DFT results

According to r2SCAN+U, MgMn2V4O12 (C2) has a hole mass (at 15° from the normal to the ab plane) of 2.8 m_e and a hole mass (at 15° from a) of 5.3 m_e.

At the r2SCAN+rVV10 level, Cs3RhO3 (Cmcm) shows a hole mass (along c) of 2.0 m_e and a hole mass (along a) of 24 m_e.

At the r2SCAN+rVV10 level, Y2O2IBr (P4mm) shows a hole mass (in the ab plane) of 0.52 m_e.

At the r2SCAN+U level, Fe(H2PO4)3 (R-3c) shows a hole mass (in the ab plane) of 2.7 m_e and a hole mass (along c) of 2.7 m_e.

According to r2SCAN+rVV10, CdGaAlTeS3 (P1) has a hole mass (at 9° from [11−1]) of 0.63 m_e, a hole mass (at 20° from the normal to the ac plane) of 1.3 m_e and a hole mass (at 13° from [101]) of 4.6 m_e.

At the r2SCAN+rVV10 level, Al2GeTe (I-42d) shows a hole mass (in the ab plane) of 0.36 m_e and a hole mass (along c) of 0.53 m_e.

At the r2SCAN+rVV10 level, Na2PrErSe4 (P2/m) shows a hole mass (along a) of 0.76 m_e, a hole mass (along b) of 0.78 m_e and a hole mass (normal to the ab plane) of 1.6 m_e.

According to r2SCAN+rVV10, CsTlY2S4 (P-6m2) has a hole mass (in the ab plane) of 1.6 m_e and a hole mass (along c) of 0.49 m_e.

At the r2SCAN+rVV10 level, C12H11N3O2 (P-1) shows a hole mass (along b) of 7.7 m_e and a hole mass (at 7° from a) of 30 m_e.

At the r2SCAN meta-GGA level, SrBi3CuS6 (Pmc21) shows a hole mass (along a) of 0.98 m_e, a hole mass (along c) of 4.2 m_e and a hole mass (along b) of 9.3 m_e.

According to r2SCAN meta-GGA, RbInSiO4 (P31c) has a hole mass (in the ab plane) of 9.3 m_e and a hole mass (along c) of 3.5 m_e.

According to r2SCAN meta-GGA, Cu2ZnF6 (Pnnm) has a hole mass (along b) of 5.7 m_e and a hole mass (along a) of 11 m_e.

At the r2SCAN meta-GGA level, Ba3Te2O9 (R-3c) shows a hole mass (in the ab plane) of 2.9 m_e and a hole mass (along c) of 2.6 m_e.

At the r2SCAN+rVV10 level, K2Bi2SeS3 (P1) shows a hole mass (at 6° from a) of 0.78 m_e, a hole mass (at 6° from b) of 2.2 m_e and a hole mass (at 5° from the normal to the ab plane) of 3.5 m_e.

At the r2SCAN meta-GGA level, K5NpO6 (C2/m) shows a hole mass (at 10° from a) of 7.4 m_e, a hole mass (along b) of 7.5 m_e and a hole mass (at 10° from the normal to the ab plane) of 22 m_e.

According to r2SCAN meta-GGA, K3FeNp2O9 (P-3m1) has a hole mass (in the ab plane) of 17 m_e.

According to r2SCAN+rVV10, CH7NO (Pbca) has a hole mass (along a) of 4.2 m_e, a hole mass (along b) of 10 m_e and a hole mass (along c) of 13 m_e.

According to r2SCAN+U, Ca3Fe2Re2O12 (P1) has a hole mass (at 2° from [11−1]) of 4.6 m_e and a hole mass (at 29° from the normal to the ac plane) of 8.2 m_e.

According to r2SCAN meta-GGA, La3CmO4Cl4 (Pmm2) has a hole mass (along a) of 8.0 m_e.

At the r2SCAN+rVV10 level, LiTl2TaS4 (C2) shows a hole mass (along b) of 0.61 m_e, a hole mass (at 9° from a) of 0.73 m_e and a hole mass (at 9° from the normal to the ab plane) of 1.5 m_e.

At the r2SCAN meta-GGA level, Sr6PN2F3 (C2/m) shows a hole mass (along b) of 4.1 m_e, a hole mass (at 3° from a) of 4.3 m_e and a hole mass (at 3° from the normal to the ab plane) of 25 m_e.

According to r2SCAN meta-GGA, Na2PbNpS4 (P2/m) has a hole mass (at 2° from the normal to the ab plane) of 0.44 m_e, a hole mass (along b) of 1.7 m_e and a hole mass (at 2° from a) of 3.1 m_e.

According to r2SCAN meta-GGA, GdFeON (Pca21) has a hole mass (along a) of 3.3 m_e, a hole mass (along c) of 5.7 m_e and a hole mass (along b) of 45 m_e.

According to r2SCAN meta-GGA, Li2SrPH (Cmcm) has a hole mass (along a) of 0.36 m_e, a hole mass (along c) of 0.58 m_e and a hole mass (along b) of 2.1 m_e.